First-principles data

compound  space group  functional  result
La3Fe2RuCo6  C2/m, monoclinic  HSE12  unit cell volume (Z = 2) 483.6 Å³
LiBaBiICl5  P1, triclinic  DFT (r2SCAN)  unit cell volume (Z = 1) 284.4 Å³; volume per atom 31.60 Å³